We ran r2SCAN+rVV10 on the hexagonal Ti$_{2}$AlC(0001)/orthorhombic calcium zirconate (100) interface (remark: this method failed a lab check: work of separation) and found that its work of separation is 2.58 J/m².
We ran Stillinger-Weber (force field) on Cd$_{6}$Zn$_{2}$SSe$_{7}$ in P3m1 (remark: without LO-TO splitting) and found that its top optical phonon is 364 cm⁻¹.
We ran r²SCAN on the calcium yttrium platinum phosphide Ca$_{2}$YPt$_{7}$P$_{3}$ in I-4m2 and found that its bulk modulus is 155 GPa.
We ran r²SCAN on Tm2O2(CN2) in P-3m1 and found that its hole mass (in the ab plane) is 2.5 m_e and its hole mass (along c) is 4.0 m_e.
We ran r²SCAN on the bismuth zinc oxide Bi$_{12}$ZnO$_{20}$ in I23 and found that its electrons per atom (filled shells, Bi 6s) is 1.7, its band centre from the Fermi level (filled shells, Bi 6s) is -8.17 eV, its electrons per atom (filled shells, Bi 6p) is 1.4, its band centre from the Fermi level (filled shells, Bi 6p) is -3.41 eV, its electrons per atom (filled shells, Zn 3d) is 9.9 and its band centre from the Fermi level (filled shells, Zn 3d) is -4.48 eV.
When a vacancy of Se next to a vacancy of Se in 2H-WSe2 in P63/mmc is calculated with r²SCAN, the binding energy (positive if they attract) (v_Se(0) + v_Se(0) → v_Se–v_Se(0)) is 0.55 eV and the binding energy (positive if they attract) (v_Se(-1) + v_Se(0) → v_Se–v_Se(-1)) is 0.63 eV.
We ran r2SCAN+rVV10 on TaSbO4 in Pna21 and found that its bulk modulus is 90 GPa.
We ran HSE on the sodium fluoride NaF$_{2}$ in Immm and found that its calculated band gap is 3.97 eV.
We ran HSE on the (010) surface of BaRuO4 in P21/c (ending in half a plane of O over O, BaRuO, O, O, BaRuO, O, 2 O and O, from the bulk band edges) and found that its surface electron affinity is 3.74 eV.
When intermetallic Sr$_{2}$Zn$_{15}$Ga$_{2}$ in R-3m is calculated with r²SCAN, the nearest neighbours (Ga–Ga) is 2.57 Å, the nearest neighbours (Zn–Zn) is 2.59 Å and the nearest neighbours (Sr–Ga) is 3.15 Å.
When Nb2O5 in P212121 is calculated with r²SCAN, the elastic constant (C11) is 89.3 GPa, the elastic constant (C12) is 21.4 GPa, the elastic constant (C13) is 18.2 GPa, the elastic constant (C22) is 130 GPa, the elastic constant (C23) is 49.1 GPa and the elastic constant (C33) is 128 GPa.
We ran r²SCAN on the lithium copper mercury fluoride Li$_{2}$CuHgF$_{8}$ in C2/m and found that its distance to the next valence band of its spin is 0.35 eV.
When Zr2Co5B4 in Fmmm is calculated with r²SCAN, the net moment is 0.00 μB per atom.
We ran r²SCAN on the palladium silver boride Pd$_{4}$AgB in Immm and found that its mean Bader charge (Pd) is -0.10 e, its mean Bader charge (Ag) is 0.10 e and its mean Bader charge (B) is 0.29 e.
We ran HSE on the potassium copper fluoride KCuF$_{5}$ in Imma and found that its sizes of the largest moments within atomic spheres (Cu) is 0.59 μB.
When CaPbSnGeTe4 in Pmmm is calculated with r2SCAN+rVV10, the density is 6.29 g/cm³, the energy above competing phases is 58 meV/atom, the cohesive energy is 3.49 eV/atom and the states at Fermi level is 0.01 per eV per atom.
When intermetallic V$_{2}$Mo$_{3}$Cr$_{2}$ in C2/m is calculated with r²SCAN, the largest spin moment within a sphere is 1.98 μB.
We ran GGA-PBEsol on La3CuZn2CdSi2 in Amm2 and found that its energy of formation is -0.48 eV per atom.
When the neutral V$_{Te}$ defect (4-fold site) in rubidium terbium cadmium telluride RbTbCdTe$_{3}$ in Cmcm (periodic cell with 36 atoms) is calculated with GGA-PBEsol (remark: not the ground state), the net spin moment of the cell is 36 μB and the largest spin moment on one atom is 5.845 μB.
We ran r²SCAN on ZnTiSb2O6 in P1 (remark: signs depend on the cell's orientation) and found that its Pockels coefficient (r12) is 1.29 pm/V, its Pockels coefficient (r53) is -1.18 pm/V, its Pockels coefficient (r62) is -0.83 pm/V, its Pockels coefficient (r31) is 0.83 pm/V, its Pockels coefficient (r63) is -0.71 pm/V and its Pockels coefficient (r52) is 0.33 pm/V.
We ran r2SCAN+rVV10 on Sc3In3TiSe8 in R-3m and found that its plasma frequency is 0.89 eV, its rms Fermi velocity is 2.73 ×10⁵ m/s, its resistivity times mean free path is 202 ×10⁻¹⁶ Ω m², its lowest plasma frequency is 0.83 eV, its highest plasma frequency is 1.01 eV and its resistivity times mean free path along best axis is 194 ×10⁻¹⁶ Ω m².
When intermetallic La$_{2}$Zn in I4/mmm is calculated with r²SCAN, the width of hyperbolic range is 0.00 eV and the mean interband ε2 from 800 to 2500 nm is 37.
When the tungsten aluminum oxide WAlO$_{4}$ in C2/m ((001) plane strained biaxially by +1%) is calculated with r²SCAN (remark: without LO-TO splitting), the top optical phonon is 885 cm⁻¹.
When the chromium zirconium niobium oxide CrZrNbO$_{6}$ in P4$_{2}$nm is calculated with r2SCAN+U, the nearest neighbours (Nb–O) is 1.97 Å, the nearest neighbours (Cr–O) is 1.99 Å and the nearest neighbours (Zr–O) is 2.07 Å.